Simulation summary

CaCdF₄ (space group P4/mmm, no. 123) by r²SCAN => Cd 4d orbital occupancy per atom 10, Cd 4d-band center vs. VBM (occupied states) -4.68 eV, F 2p orbital occupancy per atom 5.8, F 2p-band center vs. VBM (occupied states) -1.58 eV
Al₃Ti₆V (space group P2₁/m, no. 11) by r²SCAN => Ti 3d orbital occupancy per atom 3.0, normalized first moment of the occupied Ti 3d projected density of states about EF -1.37 eV, V 3d orbital occupancy per atom 3.8, normalized first moment of the occupied V 3d projected density of states about EF -1.62 eV, Al 3p orbital occupancy per atom 2.5, normalized first moment of the occupied Al 3p projected density of states about EF -2.64 eV
C₄H₁₄Na₂O₉S₄ (space group Pc, no. 7) by r2SCAN+rVV10 => H 1s orbital occupancy per atom 0.5, H 1s-band center vs. VBM (occupied states) -6.27 eV, C 2p orbital occupancy per atom 3.1, C 2p-band center vs. VBM (occupied states) -5.35 eV, O 2p orbital occupancy per atom 4.9, O 2p-band center vs. VBM (occupied states) -3.92 eV
Al₂Ti₃ (space group R-3m, no. 166) by r²SCAN => Ti 3d orbital occupancy per atom 2.9, normalized first moment of the occupied Ti 3d projected density of states about EF -1.41 eV, Al 3p orbital occupancy per atom 2.5, normalized first moment of the occupied Al 3p projected density of states about EF -2.71 eV
Ti3Mo (space group Fm-3m) by r²SCAN => Ti 3d orbital occupancy per atom 2.9, normalized first moment of the occupied Ti 3d projected density of states about EF -1.31 eV, Mo 4d orbital occupancy per atom 5.6, normalized first moment of the occupied Mo 4d projected density of states about EF -1.62 eV
La5Si2B8 (space group P4/mbm) by r²SCAN => La 5d orbital occupancy per atom 2.0, normalized first moment of the occupied La 5d projected density of states about EF -2.64 eV, La 4f orbital occupancy per atom 0.2, normalized first moment of the occupied La 4f projected density of states about EF -1.78 eV, Si 3p orbital occupancy per atom 3.0, normalized first moment of the occupied Si 3p projected density of states about EF -2.08 eV
La2RuAg (space group P4/mmm) by r²SCAN => La 5d orbital occupancy per atom 2.2, normalized first moment of the occupied La 5d projected density of states about EF -2.13 eV, La 4f orbital occupancy per atom 0.2, normalized first moment of the occupied La 4f projected density of states about EF -1.70 eV, Ru 4d orbital occupancy per atom 7.3, normalized first moment of the occupied Ru 4d projected density of states about EF -1.96 eV
MgTe₂Tl₂ (space group Ibam, no. 72) by r2SCAN+rVV10 => Tl 6s orbital occupancy per atom 1.9, Tl 6s-band center vs. VBM (occupied states) -4.81 eV, Tl 6p orbital occupancy per atom 1.1, Te 5s orbital occupancy per atom 1.8, Te 5s-band center vs. VBM (occupied states) -10.41 eV, Te 5p orbital occupancy per atom 4.7
Ga₃V (space group I4/mmm, no. 139) by r²SCAN => V 3d orbital occupancy per atom 4.1, normalized first moment of the occupied V 3d projected density of states about EF -1.73 eV, Ga 4s orbital occupancy per atom 1.0, normalized first moment of the occupied Ga 4s projected density of states about EF -6.99 eV, Ga 4p orbital occupancy per atom 2.1, normalized first moment of the occupied Ga 4p projected density of states about EF -4.66 eV
Be₈K₆O₁₁ (space group P-1, no. 2) by r²SCAN => K 3p orbital occupancy per atom 5.9, K 3p-band center vs. VBM (occupied states) -12.20 eV, O 2p orbital occupancy per atom 5.1, O 2p-band center vs. VBM (occupied states) -1.89 eV
BiCl₃ (space group P-31m, no. 162) by r2SCAN+rVV10 => Bi 6s orbital occupancy per atom 2.0, Bi 6s-band center vs. VBM (occupied states) -8.81 eV, Bi 6p orbital occupancy per atom 1.8, Cl 3p orbital occupancy per atom 5.4, Cl 3p-band center vs. VBM (occupied states) -1.74 eV
Fe₁₆Ni₅O₃₂Zn₃ (space group P1, no. 1) by r2SCAN+U => Zn 3d orbital occupancy per atom 9.9, Zn 3d-band center vs. VBM (occupied states) -4.82 eV, Ni 3d orbital occupancy per atom 8.2, Ni 3d-band center vs. VBM (occupied states) -2.75 eV, Fe 3d orbital occupancy per atom 5.7, Fe 3d-band center vs. VBM (occupied states) -6.16 eV
Hg2CrPaO6 (space group R-3) by r2SCAN+U => Hg 5d orbital occupancy per atom 9.9, Hg 5d-band center vs. VBM (occupied states) -5.92 eV, Cr 3d orbital occupancy per atom 4.0, Cr 3d-band center vs. VBM (occupied states) -2.07 eV, Pa 6d orbital occupancy per atom 1.8, Pa 6d-band center vs. VBM (occupied states) -4.23 eV
BaO₆S₂Sr (space group C2/c, no. 15) by r²SCAN => Ba 5p orbital occupancy per atom 6.0, Ba 5p-band center vs. VBM (occupied states) -11.43 eV, S 3p orbital occupancy per atom 2.1, S 3p-band center vs. VBM (occupied states) -5.37 eV, O 2p orbital occupancy per atom 5.0, O 2p-band center vs. VBM (occupied states) -3.53 eV
MoSiZr (space group Pmmn, no. 59) by r²SCAN => Zr 4d orbital occupancy per atom 3.2, normalized first moment of the occupied Zr 4d projected density of states about EF -2.22 eV, Mo 4d orbital occupancy per atom 5.3, normalized first moment of the occupied Mo 4d projected density of states about EF -2.97 eV, Si 3p orbital occupancy per atom 2.9, normalized first moment of the occupied Si 3p projected density of states about EF -3.46 eV
CoGa₅Hf (space group P4/mmm, no. 123) by r²SCAN => Ga 4p orbital occupancy per atom 2.1, normalized first moment of the occupied Ga 4p projected density of states about EF -4.43 eV
F₆S₂SnZn₃ (space group P-3m1, no. 164) by r²SCAN => S 3p orbital occupancy per atom 5.1, S 3p-band center vs. VBM (occupied states) -0.93 eV, F 2p orbital occupancy per atom 5.7, F 2p-band center vs. VBM (occupied states) -3.55 eV
As₃CTe₄Y₈ (space group R-3m, no. 166) by r2SCAN+rVV10 => Y 4d orbital occupancy per atom 2.0, C 2p orbital occupancy per atom 3.4, normalized first moment of the occupied C 2p projected density of states about EF -2.28 eV, As 4s orbital occupancy per atom 1.5, normalized first moment of the occupied As 4s projected density of states about EF -11.30 eV, As 4p orbital occupancy per atom 3.9
Ca₄F₁₄Zn₃ (space group P-62m, no. 189) by r²SCAN => Zn 3d orbital occupancy per atom 9.9, Zn 3d-band center vs. VBM (occupied states) -2.95 eV, F 2p orbital occupancy per atom 5.8, F 2p-band center vs. VBM (occupied states) -2.27 eV
Al₂AuMn (space group P4/mmm, no. 123) by r²SCAN => Mn 3d orbital occupancy per atom 5.8, normalized first moment of the occupied Mn 3d projected density of states about EF -2.58 eV, Au 5d orbital occupancy per atom 9.6, normalized first moment of the occupied Au 5d projected density of states about EF -5.92 eV, Al 3p orbital occupancy per atom 2.4, normalized first moment of the occupied Al 3p projected density of states about EF -4.35 eV
Sr2Pd2Ga3 (space group C2/m) by r²SCAN => Pd 4d orbital occupancy per atom 9.4, normalized first moment of the occupied Pd 4d projected density of states about EF -3.42 eV, Ga 4s orbital occupancy per atom 1.3, normalized first moment of the occupied Ga 4s projected density of states about EF -6.28 eV, Ga 4p orbital occupancy per atom 2.4, normalized first moment of the occupied Ga 4p projected density of states about EF -2.60 eV
HgScI3 (space group C2/m) by r2SCAN+rVV10 => Hg 5d orbital occupancy per atom 10, Hg 5d-band center vs. VBM (occupied states) -4.41 eV, Sc 3d orbital occupancy per atom 1.6, I 5p orbital occupancy per atom 5.3, I 5p-band center vs. VBM (occupied states) -2.21 eV
AsBa₂MgP (space group Cmc2₁, no. 36) by r2SCAN+rVV10 => Ba 5p orbital occupancy per atom 6.0, Ba 5p-band center vs. VBM (occupied states) -13.05 eV, As 4s orbital occupancy per atom 1.8, As 4s-band center vs. VBM (occupied states) -9.18 eV, As 4p orbital occupancy per atom 5.0, As 4p-band center vs. VBM (occupied states) -1.18 eV
Ca4Mg3Zn (space group P4/mmm) by r²SCAN => Zn 3d orbital occupancy per atom 10, normalized first moment of the occupied Zn 3d projected density of states about EF -7.12 eV